Calculated properties

According to r2SCAN+U, Cs4PuO5 (space group I4, No. 79) has a ΔE_hull of 11 meV atom⁻¹ and a density ρ of 5.85 g/cm^3.

At the r2SCAN+SOC level, BaPtSn3 (space group I4mm, No. 107) shows an E_f of -0.7 eV per atom.